Calculated properties

Within r²SCAN, Ag₇NbS₆ (Pc, No. 7) is found to have an elastic stiffness constant C46 of -2.9 GPa. Tl₃CrBr₆ (P2₁/c, No. 14) was studied in r2SCAN+U+rVV10, where its opposite-spin valence band edge below the VBM equals 0.02 eV and its energy of the other spin channel's band edge above the conduction band minimum equals 1.33 eV. Sn₂BrCl₃ (C2/m, No. 12) was studied in r2SCAN+SOC, where its valence-band spin splitting equals 0.00 meV, its spin-splitting parameter α of the valence band equals 0.00 eV Å, its CB spin splitting equals 0.00 meV and its SOC-induced spin-splitting parameter α (conduction band) equals 0.00 eV Å. Within MACE-MPA-0 (machine-learned potential), ErSi₂ (P6/mmm, No. 191) (remark: not the ground state) is found to have an atomic volume of 18.8 Å³ per atom.